Simulation summary

Compound, Space group, System, Functional, Result
Ga3B5N7P, P3m1, -, r2SCAN meta-GGA, hole mass (harmonic mean over directions) 0.344 m_e
ordered K0.5Na0.5TlI2, #10, "under uniaxial strain of +3% in the [100] direction, other dimensions fixed", GGA-PBEsol, lowest optical phonon at the zone centre (negative if imaginary) 21.86 cm⁻¹; mean electronic relative permittivity 4.288; long-wavelength refractive index (mean over directions) 2.071